{"formula": "rhombohedral Na3Sc2AlSb3H3", "sg": "R3", "xc": "r2SCAN", "lowest q = 0 optical phonon frequency ν_opt (minus sign if imaginary) [cm-1]": 43.25}
{"formula": "K2TbDyTe4", "sg": "P2/m", "xc": "r2SCAN+rVV10", "atomic volume [A^3/atom]": 34.9}
{"formula": "α-Bi", "xc": "r2SCAN+rVV10", "remark": "without LO-TO splitting", "highest-frequency Γ mode without LO–TO splitting [cm-1]": 110, "measured": "highest zone-centre phonon = 2.9 THz (A7, A1g mode, pump-probe coherent phonon)"}
{"formula": "orthorhombic intermetallic ErGa", "sg": "Cmcm", "xc": "r2SCAN", "Vzz(Ga) [×10²¹ V/m²]": 3.25, "EFG asymmetry (Ga)": 1, "magnitude of CQ(Ga) [MHz]": 13.5, "maximum gallium nuclear quadrupole resonance (NQR) frequency [MHz]": 7.76}
{"formula": "cubic intermetallic LiPtSn", "sg": "F-43m", "xc": "r2SCAN", "atomic volume [A^3/atom]": 19.5}
{"formula": "tetragonal niobium molybdenum oxide Nb2MoO6", "sg": "P42/mnm", "xc": "r2SCAN+rVV10", "shear modulus of elasticity [GPa]": 97, "E-modulus [GPa]": 255}
{"formula": "trigonal strontium magnesium copper antimonide Sr3Mg2Cu2Sb4", "sg": "P-3m1", "case": "CB electrons", "xc": "r2SCAN + SOC", "remark": "The undoped crystal's own electrons and holes change the coefficient by 10 μV/K or more up to 10¹⁹ per cm³ at 600 K and up to 10²⁰ at 900 K, and the second set's often at heavier doping and lower temperature too. Those values, of which some even have their sign reversed, hang on the gap, and on giving electrons and holes the same relaxation time. r2SCAN usually makes a gap too narrow. HSE06 gives these bands a gap of 0.60 eV", "highest power factor normalised by the relaxation time at room temperature [×10¹⁰ W/(m K² s)]": 13, "highest power factor normalised by the relaxation time at 600 K [×10¹⁰ W/(m K² s)]": 37, "highest power factor normalised by the relaxation time at 900 K [×10¹⁰ W/(m K² s)]": 66}
{"formula": "monoclinic Ba(VO)2(HSeO3)2(SeO3)2", "sg": "P21/c", "xc": "r2SCAN+U", "magnitude of CQ(V) [MHz]": 5.78, "maximum vanadium nuclear quadrupole resonance (NQR) frequency [MHz]": 1.24, "Vzz(H) [×10²¹ V/m²]": 2.89, "EFG asymmetry (H)": 0.17, "magnitude of CQ(H) [MHz]": 0.200, "maximum hydrogen nuclear quadrupole resonance (NQR) frequency [MHz]": 0.158}
{"formula": "NaV5S8", "sg": "Cm", "xc": "r2SCAN", "computed electronic band gap [eV]": 0.33}
{"formula": "hexagonal EuYSi4N7", "sg": "P63mc", "xc": "r2SCAN", "remark": "the magnetic order is undecided", "net magnetization [μB/atom]": 0.54}
{"formula": "orthorhombic sodium aluminum arsenide Na3AlAs2", "sg": "Ibam", "xc": "r2SCAN", "average electron effective mass [m₀]": 0.19}
{"formula": "orthorhombic RuAsP", "sg": "Pmn21", "xc": "r2SCAN", "elastic constant C11 [GPa]": 296, "elastic constant C12 [GPa]": 45.2, "elastic constant C13 [GPa]": 118, "elastic constant C22 [GPa]": 434, "elastic constant C23 [GPa]": 111, "elastic constant C33 [GPa]": 367}